## BaPd4In2 in I4/mcm, No. 140
r2SCAN results
volume-normalized absorption cross section of a small nanosphere in water (400–700 nm): 23 μm²/μm³
volume-normalized absorption cross section of a small nanosphere in water (700–1350 nm): 6.6 μm²/μm³

## Sc2SSeH2 in P-3m1, No. 164
PBEsol results
formation energy: -1.36 eV/atom

## RbTaCl6 in R-3m, No. 166
HSE06 results
cell length c: 8.721 Å
ρ: 3.158 g/cm³
mean nearest-neighbor separation: 2.501 Å

## Zr3NbZn2 in P4/mmm, No. 123
r2SCAN results
ε2^inter(3 eV): 17
ε2^inter(5 eV): 9.7